Computed values

Compound; Symmetry; Case; Method; Remark; E_surf [J m⁻²]
(101) orthorhombic perovskite cadmium hafnate surface; -; -; r2SCAN; -; 1.38
(20-21) alpha-titanium aluminum carbide 312 surface; -; -; PBEsol; -; 2.38
(331) Y7MoNi8Bi8 surface; F-43m; -; r2SCAN; -; 1.10
(110) NaInP2Se6 surface; Fdd2; -; r2SCAN; -; 0.23
YRu3Si2; P6/mmm; (0001) surface, ending in half a plane of YSi2 over 3 Ru; r2SCAN; -; 2.62
(113) Sc2CuSi3 surface; Fmmm; -; r2SCAN; -; 1.33
(11-20) HfMn3 surface; P3m1; -; r2SCAN; -; 1.95
(100) CASN surface; P2_1; 14.7 Å slab; optB86b-vdW; doubtful: it includes the strain energy of another functional's geometry; 1.73
ZrMo3N6; Pmn21; (021) surface; r2SCAN; -; 2.40
Bi2O2Te; I4/mmm; (103) surface; r²SCAN+rVV10; -; 0.62
(010) MgNb4FeGa18 surface; Cmmm; -; r2SCAN; -; 0.61
(001) Ag5MgBeAl5Te12 surface; P1; -; r2SCAN; -; 0.31
V5Cr3; P4/mmm; (110) surface, 8.2 Å film; r²SCAN+rVV10; doubtful: it includes the strain energy of another functional's geometry; 3.23
(0001) Li7TlCo8C32O32 surface; R3m; NM calculation; r2SCAN; -; 0.13
(103) ZnAu2GeO4 surface; I-42d; -; r2SCAN; -; 0.98
(001) NaLa(CO3)2 surface; Pmc2_1; -; r²SCAN+rVV10; -; 0.75
(100) Sc3GaO surface; Pm-3m; -; r²SCAN+rVV10; -; 1.41
BaMgAu2Zn2; P-3m1; (10-10) surface, 3.9 Å film; HSE06; doubtful: it includes the strain energy of another functional's geometry; 0.88
(201) LaCuSb2 surface; P4/nmm; -; r2SCAN; perhaps lowered by a distortion; 0.83
(2-1-11) NdAgCl4 surface; P3; -; r²SCAN+rVV10; perhaps lowered by a distortion; 0.48
Cd2Sn2Sb3N; C2; (31-1) surface; r2SCAN; -; 0.41
(010) AlPoAt surface; Pnma; -; r²SCAN+rVV10; -; 0.13
Y2Ni2Sn; Immm; (011) surface, ending in half a plane of Sn over YNi; r2SCAN; -; 1.34
(0001) Ag2CuAl2 surface; R-3m; 10.7 Å slab; MACE-MPA-0 (machine-learned potential); -; 0.76
(211) HgSb2 surface; I4_122; -; r²SCAN+rVV10; perhaps lowered by a distortion; 0.34
BaAl2Ti2O8; C2/c; (10-1) surface; r2SCAN; -; 0.98
(211) Sn4TeS3 surface; Pm-3m; -; r²SCAN+rVV10; -; 0.17
(11-2) ferric titanate surface; C2/c; terminated by O over O; r²SCAN+U; -; 1.06
(110) Lu2NiGe6 surface; C2/m; NM calculation; r2SCAN; -; 1.25
(111) CuPS surface; Pnma; -; r2SCAN; -; 0.58
Co3CuAl2; P4mm; (110) surface, 3.9 Å film; r2SCAN; -; 1.72
(100) NbPtSi surface; Pnma; terminated by Nb over Pt; r2SCAN; -; 2.44